crystal; symmetry; system; functional; remark; result
C3H16N2O8P2; C2/c; -; r2SCAN+rVV10; -; "average C Bader charge 0.20 e; average H Bader charge 0.38 e; average P Bader charge 3.87 e; average O Bader charge -1.51 e; average N Bader charge -1.17 e"
BaMg4Si3; P4/mmm; holes; r2SCAN with spin–orbit coupling; The undoped crystal's own electrons and holes change the coefficient by 10 μV/K or more up to 10²¹ per cm³ at 300 K, up to 10²¹ at 600 K and up to 10²¹ at 900 K, and the second set's often at heavier doping and lower temperature too. Those values hang on the overlap, and on giving electrons and holes the same relaxation time. r2SCAN can close a real gap. HSE06 gives these bands no gap; "maximum power factor divided by relaxation time at 300 K 20 ×10¹⁰ W/(m K² s); maximum power factor divided by relaxation time at 600 K 45 ×10¹⁰ W/(m K² s); maximum power factor divided by relaxation time at 900 K 57 ×10¹⁰ W/(m K² s)"
Sr3WO6; P21/c; (010) surface, ending in O over O and SrO, from the bulk band edges; DFT (r2SCAN); -; surface electron affinity χ 2.5 eV
V2Mn3Ge2; R3m; -; DFT (r2SCAN); -; "average Bader volume of V 12.3 Å3; average Bader volume of Mn 12.9 Å3; average Bader volume of Ge 20.2 Å3"
Rb2SnBi; Pbcm; -; r2SCAN+rVV10; -; "Rb 4p PDOS per atom integrated over occupied states 6.0; normalized first moment of the occupied Rb 4p projected density of states about E_F -13.08 eV; Sn 5s PDOS per atom integrated over occupied states 1.7; normalized first moment of the occupied Sn 5s projected density of states about E_F -7.08 eV; Sn 5p PDOS per atom integrated over occupied states 2.7; normalized first moment of the occupied Sn 5p projected density of states about E_F -2.54 eV"
Sr2MnPt4Sb3; P-4m2; -; DFT (r2SCAN); -; ρ × λ (worst axis) 35.7 ×10⁻¹⁶ Ω m²
Zr2Mn2C3; C2/m; -; DFT (r2SCAN); -; "average Zr Bader charge 1.87 e; average Mn Bader charge 0.80 e; average C Bader charge -1.78 e"
Fr2LiInSb2; Ibam; -; r2SCAN+rVV10; -; "average Bader volume of Fr 45.7 Å3; average Bader volume of Li 4.5 Å3; average Bader volume of In 24.9 Å3; average Bader volume of Sb 51.4 Å3"
CsTlI4; P21/c; -; hybrid DFT (HSE06); -; ΔH_f -0.9 eV per atom
LiGdCu2F8; I222; -; DFT (r2SCAN); -; "300 K effective density of valence-band states N_V 7.6e+20 per cm³; energy separation to the next valence band of the same spin 0.01 eV; energy spacing ΔE between the α- and β-spin valence-band tops 0.63 eV"
BaZrN2; P4/nmm; (101) slab, Ba-terminated, with N beneath, from the bulk band edges; DFT (r2SCAN); -; surface electron affinity χ 1.2 eV
Mg5Ag4In; P4/mmm; -; DFT (r2SCAN); metallic, and in good metals electrons carry most of the heat; "B/G ratio 2.69; longitudinal wave velocity 4.02 km/s; shear sound velocity 2.00 km/s; mean acoustic wave velocity 2.25 km/s; Debye temperature 251 K; lower limit of lattice thermal conductivity 0.63 W/m·K"
Zr3NiPt2ZnIn2; Amm2; -; DFT (r2SCAN); -; "C44 72.2 GPa; C55 85.4 GPa; C66 77.6 GPa"
MgNi2Ga; P4/mmm; lattice fixed to that of MgPd2Ga; SCAN; -; total magnetic moment per atom 0.1 μB/atom
1T-PtSe2; -; -; RPA@r2SCAN; doubtful: it includes the strain energy of another functional's geometry; ΔH_f -0.4 eV per atom
Hf3NiCu2Al3; P-62m; -; DFT (r2SCAN); -; "bare Drude plasma energy 2.70 eV; minimum Drude plasma frequency over polarization directions 1.85 eV; lowest plasmon frequency 16.19 eV; solar-weighted absorptance of an optically thick sample 44 %; luminous transmittance of a 10 nm thick film 22 %; width of the hyperbolic frequency range 0.00 eV"
CuIn2AsTe2; I-4m2; negative charge carriers (e⁻); HSE06 with spin–orbit coupling; -; "max. power factor/τ (Seebeck magnitude ≥ 100 μV/K, T = 300 K) 0.81 ×10¹⁰ W/(m K² s); max. power factor/τ (Seebeck magnitude ≥ 100 μV/K, T = 600 K) 2.3 ×10¹⁰ W/(m K² s)"
Ba2GeTe2Se2; P21/m; N on Te's site, site 2e at 0.61 0.25 0.91, in the growth that favours it most; r2SCAN+rVV10 with HSE06 band edges; -; "defect formation energy of the +1 charge state for E_F at the valence band edge 2.81 eV; defect formation energy of the -1 charge state for E_F at the valence band edge 4.28 eV"
Ba2Pt4AgGa3; P-4m2; -; DFT (r2SCAN); -; "average Bader volume of Ba 23.9 Å3; average Bader volume of Pt 25.2 Å3; average Bader volume of Ag 19.1 Å3; average Bader volume of Ga 15.1 Å3"
La2Th; I4/mmm; -; r2SCAN+rVV10; -; ΔH_f 0.0 eV per atom
PtGeTe; P2_13; -; PET-MAD-S 1.6 (machine-learned potential); -; ΔH_f -0.5 eV per atom
Ba3Bi2MgO9; P-3m1; -; HSE06 with spin–orbit coupling; -; "600 K intrinsic carrier concentration 6.2e+16 per cm³; 900 K intrinsic carrier concentration 1.3e+18 per cm³"
Mg8Ag6Zn; R-3; -; DFT (r2SCAN); -; "minimum silver–zinc bond distance d_min 2.69 Å; minimum magnesium–silver bond distance d_min 2.79 Å"
Au2BrI; P-421m; at 2 GPa; DFT (LDA); -; frequency of the lowest Γ-point optical mode (negative values denote imaginary frequencies) 21.72 cm⁻¹
Cs3ZnH5; I4/mcm; Cs vacancy, 8h site at (0.18, 0.68, 0); r2SCAN with HSE06 band edges; further charges may be stable; "no. of unpaired e⁻ (charge 0) 1; no. of unpaired e⁻ (charge -1) 0.00"
MgIn2SnAs4; I-42m; As vacancy; r2SCAN+rVV10 with HSE06 band edges; further charges may be stable; "zero-phonon line (ZPL) for hole capture at q = -1 0.68 eV; lattice reorganization energy λ (h⁺ capture, initial q = -1) 0.24 eV; mean phonon energy ħω for hole capture at q = -1 12 meV; lower bound on the Huang–Rhys factor S for hole capture in charge state -1 19.3; classical barrier for nonradiative hole capture in charge state -1 0.21 eV; emission peak energy for radiative hole capture in charge state -1 0.44 eV"
CuTh2(PO4)3; C2/c; -; r2SCAN shifted to the HSE06 gap; -; "refractive index extrapolated to infinite wavelength 1.74; high-frequency dielectric constant 3.02; index of refraction at 589 nm 1.76; zero-frequency electronic birefringence Δn(0) 0.017; optical birefringence at 589 nm 0.016; Abbe value 52"
K3Si(NO3)F6; P63/mmc; -; DFT (r2SCAN); -; "energy above the convex hull 0.0 meV per atom; cohesive energy 4.42 eV per atom; calculated density 2.76 g/cm^3"
PaGeO4Cl; C2/m; -; hybrid DFT (HSE06); -; calculated band-gap energy 4.2 eV
VPdSb2; P-3m1; double counting: fixed, bands: r2scan, kelvin: 600; r2SCAN+DMFT at 600 K with a fixed double counting, paramagnetic; -; "band gap of the paramagnetic state from DMFT 0.0 eV; largest persistent on-site moment along one axis in the paramagnetic DMFT solution 1.32 Bohr magnetons; largest equal-time local moment ⟨m_z²⟩^(1/2) from dynamical mean-field theory (DMFT) 2.26 Bohr magnetons"
C11H20N2O4; P-1; -; r2SCAN+rVV10; -; "C44 9.5 GPa; C55 8.5 GPa; C66 9.6 GPa; C14 0.5 GPa; C15 -1.7 GPa; C16 -0.8 GPa"
RhAsP; P2_1/c; -; DFT (r2SCAN); -; electron effective mass m* 1.40 m_0